{"compound": "NaCu3O2 (sodium copper oxide)", "space_group": "P-3m1, #164", "method": "HSE", "unit-cell volume [Å³]": 99.18, "number of formula units Z": 1}
{"compound": "Cd17Br32 (cadmium bromide)", "space_group": "R-3m, #166", "method": "r2SCAN+rVV10", "cell volume V (hexagonal axes) [Å³]": 4234, "number of atoms in the cell": 147}
{"compound": "Zr6Ag3Al2In", "space_group": "Cmmm", "method": "GGA-PBEsol", "unit cell volume [Å³]": 462.4, "number of atoms in the cell": 24}
{"compound": "GaGe2As", "space_group": "R3m", "method": "r²SCAN", "cell volume V (hexagonal axes, 12 atoms) [Å³]": 274.4}
{"compound": "Cs4GeSiS6", "space_group": "Cm, #8", "method": "r2SCAN+rVV10", "unit cell volume [Å³]": 790.1, "number of formula units Z": 2, "volume per atom [Å³]": 32.92}
{"compound": "HfSi2", "space_group": "Fm-3m", "method": "AM05", "conventional cell volume (12 atoms) [Å³]": 235.2}
{"compound": "Sr3Ag4Si2", "space_group": "C2/m", "method": "PET-MAD-S 1.6 (machine-learned potential)", "cell volume (Z = 2) [Å³]": 463.7}
{"compound": "Pb3Bi2S6 (lead bismuth sulfide)", "space_group": "Cmcm, #63", "method": "AM05", "cell volume V (Z = 4) [Å³]": 1126}
{"compound": "Tl3Ni6S8 (thallium nickel sulfide)", "space_group": "Amm2, #38", "method": "r²SCAN", "unit cell volume (Z = 2) [Å³]": 740.2}
{"compound": "platinum diselenide", "space_group": "Pa-3, #205", "method": "PET-OMAD-S (machine-learned potential)", "unit-cell volume [Å³]": 231.3, "number of atoms in the cell": 12, "volume per atom [Å³]": 19.27}
{"compound": "Tl2In10Sn3Te19 (thallium indium tin telluride)", "space_group": "C2, #5", "method": "r2SCAN+rVV10", "volume of the unit cell [Å³]": 2421, "number of atoms in the cell": 68, "volume per atom [Å³]": 35.61}
{"compound": "Ba4CuAuBi2", "space_group": "P4/mmm", "method": "BEEF-vdW", "cell volume [Å³]": 300.9, "number of atoms in the cell": 8, "volume per atom [Å³]": 37.61}
{"compound": "Cs8Hf2Zr2Ti11GeO35Te", "space_group": "P1", "method": "r²SCAN", "volume of the unit cell (Z = 1) [Å³]": 1106, "volume per atom [Å³]": 18.43}
{"compound": "Sr6N3BrF2", "space_group": "P-3m1, #164", "method": "r²SCAN", "conventional cell volume [Å³]": 247.8, "number of atoms in the cell": 12}
{"compound": "magnesium metavanadate", "space_group": "P-1, #2", "method": "r²SCAN", "volume of the unit cell [Å³]": 302.1, "number of formula units Z": 3}
{"compound": "Mo2CrRuN4 (molybdenum chromium ruthenium nitride)", "space_group": "P3m1, #156", "method": "SevenNet-0 (machine-learned potential)", "unit-cell volume [Å³]": 77.22, "number of atoms in the cell": 8}
{"compound": "zinc-blende GaSb", "space_group": "F-43m", "method": "GGA-PBE", "cell volume [Å³]": 239.5, "number of formula units Z": 4}
{"compound": "intermetallic PtMn3", "space_group": "Pm-3m, #221", "method": "PET-OMat-S (machine-learned potential)", "remark": "not the ground state", "cell volume V [Å³]": 52.38, "number of atoms in the cell": 4}
{"compound": "vanadium ferrite", "space_group": "Imma, #74", "method": "r2SCAN+U", "unit cell volume (Z = 4) [Å³]": 301.0}
{"compound": "YMnZr5Mo11O48", "space_group": "Cm, #8", "method": "r2SCAN+rVV10", "volume of the unit cell (132 atoms) [Å³]": 2006, "volume per atom [Å³]": 15.20}
{"compound": "α-molybdenum disilicide", "space_group": "I4/mmm, #139", "method": "GGA-PBE", "cell volume [Å³]": 81.70, "number of formula units Z": 2}
{"compound": "rock-salt TiN", "space_group": "Fm-3m", "method": "SCAN", "unit cell volume [Å³]": 76.01, "number of atoms in the cell": 8}
{"compound": "PbRuO3 (lead ruthenium oxide)", "space_group": "I4/mcm, #140", "method": "SevenNet-0 (machine-learned potential)", "unit cell volume (Z = 4) [Å³]": 255.0}
{"compound": "Li2PbNb2O7 (lithium lead niobium oxide)", "space_group": "I4/mmm, #139", "method": "MACE-MPA-0 (machine-learned potential)", "conventional cell volume (24 atoms) [Å³]": 298.9, "volume per atom [Å³]": 12.46}
{"compound": "intermetallic NiCuSn8", "space_group": "C222, #21", "method": "GGA-PBEsol", "volume of the unit cell [Å³]": 454.8, "number of atoms in the cell": 20, "volume per atom [Å³]": 22.74}
{"compound": "rubidium calcium chloride", "space_group": "R3c, #161", "method": "r²SCAN", "unit-cell volume (hexagonal axes, 30 atoms) [Å³]": 910.9}
{"compound": "intermetallic RbBaBi", "space_group": "P63/mmc, #194", "method": "GAM", "cell volume V [Å³]": 281.9, "number of atoms in the cell": 6, "volume per atom [Å³]": 46.99}
{"compound": "intermetallic AgAl4", "space_group": "I4/mmm, #139", "method": "HSE", "volume of the unit cell [Å³]": 165.5, "number of atoms in the cell": 10}
{"compound": "Be4CdTe5", "space_group": "I-4m2", "method": "PET-OMAD-S+D3(BJ) (machine-learned potential)", "unit cell volume (Z = 2) [Å³]": 467.0}
{"compound": "lithium oxybromide antiperovskite", "method": "r2SCAN+rVV10", "volume of the conventional unit cell (Z = 1) [Å³]": 61.00, "volume per atom [Å³]": 12.20}
{"compound": "CdGeTe", "space_group": "P3m1, #156", "method": "r2SCAN+rVV10", "unit-cell volume [Å³]": 76.30, "number of formula units Z": 1, "volume per atom [Å³]": 25.43}
{"compound": "AlBNP", "space_group": "P3m1, #156", "method": "optB88-vdW", "unit cell volume [Å³]": 47.30, "number of formula units Z": 1}